According to r²SCAN, Ni2SrB2C (I4/mmm) has an energy above the convex hull of 82 meV per atom, a cohesive energy of 5.46 eV per atom, an electronic DOS g(E_F) of 0.32 per eV per atom, a Sommerfeld constant without mass enhancement of 4.44 mJ/(mol K²) and a mass density of 5.72 g/cm3. According to r²SCAN, Pt2HfScLa (I-4m2) has an energy above the convex hull of 52 meV per atom, a cohesive energy of 6.19 eV per atom, an electronic DOS g(E_F) of 0.79 per eV per atom, a Sommerfeld constant without mass enhancement of 9.30 mJ/(mol K²), a mass density of 10.91 g/cm3 and a formation energy E_f calculated with spin–orbit coupling (SOC) of -1.057 eV per atom. According to r2SCAN+rVV10, ZnSr2AsP (Cmc2_1) has an entropy of lattice vibrations at 50 K of 23.5 J/(mol K), an entropy of lattice vibrations at 100 K of 68.5 J/(mol K), an entropy of lattice vibrations at 200 K of 138.5 J/(mol K), an entropy of lattice vibrations at 298 K of 185.0 J/(mol K), an entropy of lattice vibrations at 600 K of 269.5 J/(mol K) and an entropy of lattice vibrations at 1000 K of 333.0 J/(mol K). At the r²SCAN level, ZnCu2Ta (P4/mmm) shows an energy above the convex hull of 74 meV per atom, a cohesive energy of 4.31 eV per atom, an electronic DOS g(E_F) of 0.62 per eV per atom, a Sommerfeld constant without mass enhancement of 5.84 mJ/(mol K²), a mass density of 11.38 g/cm3 and a formation energy E_f calculated with spin–orbit coupling (SOC) of -0.002 eV per atom. At the r2SCAN+rVV10 level, InHg2Cl (Cmcm) shows an energy above the convex hull of 27 meV per atom, a cohesive energy of 1.84 eV per atom, an electronic DOS g(E_F) of 0.13 per eV per atom, a Sommerfeld constant without mass enhancement of 1.20 mJ/(mol K²), a mass density of 8.57 g/cm3 and a formation energy E_f calculated with spin–orbit coupling (SOC) of -0.468 eV per atom. At the r²SCAN level, Cu3K4O6 (C2/m) shows an energy above the convex hull of 0.0 meV per atom, a cohesive energy of 3.68 eV per atom, an electronic DOS g(E_F) of 0.17 per eV per atom, a Sommerfeld constant without mass enhancement of 5.3 mJ/(mol K²) and a mass density of 3.44 g/cm3. At the GGA-PBEsol level, In5As4Sb (I-4m2) shows a frequency of the lowest Γ-point optical mode (negative values denote imaginary frequencies) of 37.41 cm^-1, an average linear thermal expansion coefficient at 300 K of 4.182 ppm/°C, a Grüneisen coefficient at a temperature of 300 K of 0.489, a C_p(300 K) of 239.2 J/(mol K) and an entropy (298.15 K) of 410.9 J/(mol K). At the r2SCAN+rVV10 level, AgHoTe2 (P-42_1m) shows an entropy of lattice vibrations at 50 K of 39.6 J/(mol K), an entropy of lattice vibrations at 100 K of 90.0 J/(mol K), an entropy of lattice vibrations at 200 K of 152.8 J/(mol K), an entropy of lattice vibrations at 298 K of 191.6 J/(mol K), an entropy of lattice vibrations at 600 K of 260.8 J/(mol K) and an entropy of lattice vibrations at 1000 K of 311.6 J/(mol K). According to PET-MAD, harmonic, on a structure that the potential relaxed and DFT didn't, SrY2NiO5 (P4/mbm) has an upper-to-lower edge frequency ratio of the lowest phonon band gap (machine-learning potential, 1 if no gap) of 1.1, a zero-point vibrational energy (ZPVE) from a machine-learning interatomic potential of 55.5 meV per atom and a vibrational entropy at 298 K from a machine-learning potential of 205.2 J/(mol K). At the r²SCAN level, Bi3Rh2 (R-3c) shows an energy above the convex hull of 66 meV per atom, a cohesive energy of 3.69 eV per atom, an electronic DOS g(E_F) of 0.65 per eV per atom, a Sommerfeld constant without mass enhancement of 7.65 mJ/(mol K²), a mass density of 11.46 g/cm3 and a formation energy E_f calculated with spin–orbit coupling (SOC) of -0.079 eV per atom. According to r²SCAN, Ta4SiC2 (Cmcm) has an energy above the convex hull of 65 meV per atom, a cohesive energy of 8.02 eV per atom, an electronic DOS g(E_F) of 0.30 per eV per atom, a Sommerfeld constant without mass enhancement of 4.97 mJ/(mol K²), a mass density of 13.71 g/cm3 and a formation energy E_f calculated with spin–orbit coupling (SOC) of -0.635 eV per atom. According to PBEsol+DMFT, YCoIn5 (P4/mmm) has a coefficient of the T-linear term in the electronic heat capacity of 6.531 mJ/(mol K²). At the r2SCAN, harmonic, at constant volume level, DyPtGa2 (Cmcm) shows a molar heat capacity at constant volume at 298 K (harmonic, r²SCAN) of 96.0 J/(mol K). At the r²SCAN level, GaAu2 (Cmc2_1) shows an energy above the convex hull of 20 meV per atom, a cohesive energy of 3.36 eV per atom, an electronic DOS g(E_F) of 0.16 per eV per atom, a Sommerfeld constant without mass enhancement of 1.17 mJ/(mol K²), a mass density of 14.93 g/cm3 and a formation energy E_f calculated with spin–orbit coupling (SOC) of -0.142 eV per atom. According to r2SCAN+rVV10, Ag3AuI8 (C2/m) has an energy above the convex hull of 20 meV per atom, a cohesive energy of 2.22 eV per atom, an electronic DOS g(E_F) of 0.59 per eV per atom, a Sommerfeld constant without mass enhancement of 16.7 mJ/(mol K²), a mass density of 6.23 g/cm3 and a formation energy E_f calculated with spin–orbit coupling (SOC) of -0.137 eV per atom. At the r2SCAN, harmonic level, Pt2RhGe (Fmmm) shows an upper edge divided by lower edge of the lowest-frequency gap in the r2SCAN phonon spectrum (set to 1 without a gap) of 1.17, a vibrational zero-point energy at the r²SCAN level of 25.5 meV per atom and a lattice vibrational entropy (r2SCAN, T = 298 K) of 154.8 J/(mol K). According to self-consistent phonons (a learned potential corrected by r2SCAN+rVV10, on DFT's structure as the potential relaxed it when warm), CoAsTe (P2_13) (temperature: 300) has a S_vib (300 K, SCPH, r2SCAN-corrected MLIP) of 87.3 J/(mol K), a temperature above which the structure is dynamically stable by SCPH with a machine-learning potential corrected to r2SCAN of 0.0 K and an anharmonicity score at 300 K for classical nuclei from SCPH with an r²SCAN-corrected ML potential of 0.14. At the PBEsol+DMFT level, ZnIr2V (P4/mmm) shows a coefficient of the T-linear term in the electronic heat capacity of 9.544 mJ/(mol K²). At the r²SCAN level, Ti2SiC MAX phase shows an energy above the convex hull of 34 meV per atom, a cohesive energy of 6.27 eV per atom, an electronic DOS g(E_F) of 0.36 per eV per atom, a Sommerfeld constant without mass enhancement of 3.36 mJ/(mol K²) and a mass density of 4.39 g/cm3. At the a learned potential, harmonic, at constant volume, without any electrons' part, on a structure that the potential relaxed and DFT didn't level, TiSc3B8 (P6/mmm) (element: Ti) shows a constant-volume heat capacity C_V at 298 K (MLIP, harmonic approximation) of 186 J/(mol K). At the PBEsol+DMFT level, the (0 1 0) surface of orthorhombic gersdorffite (nickel arsenide sulfide) (NiAsS) (11.2 Å film) shows a coefficient of the T-linear term in the electronic heat capacity of 6.129 mJ/(mol K²). At the r²SCAN level, CaHf2Zr3N6 (C2/m) shows an energy above the convex hull of 46 meV per atom, a cohesive energy of 6.92 eV per atom, an electronic DOS g(E_F) of 0.21 per eV per atom, a Sommerfeld constant without mass enhancement of 6.0 mJ/(mol K²), a mass density of 8.59 g/cm3 and a formation energy E_f calculated with spin–orbit coupling (SOC) of -1.865 eV per atom. According to r²SCAN, SnAuPd2 (Fm-3m) has an energy above the convex hull of 31 meV per atom, a cohesive energy of 4.09 eV per atom, an electronic DOS g(E_F) of 0.36 per eV per atom, a Sommerfeld constant without mass enhancement of 3.44 mJ/(mol K²), a mass density of 13.04 g/cm3 and a formation energy E_f calculated with spin–orbit coupling (SOC) of -0.360 eV per atom. At the PBEsol+DMFT at 600 K with a fixed double counting level, TaFeP (Pnma) shows a proportion of states on the magnetic ions at the poorer edge of the DMFT band gap, defined as 0 if the gap is absent or set by a broad band of 0.00 % and an electronic heat capacity coefficient by DMFT of 2.1 mJ/(mol K²).